Simulation summary

Y8CoCu2 (C2/m) by r2SCAN -> magnetic moment on the cobalt atom 1.53 Bohr magnetons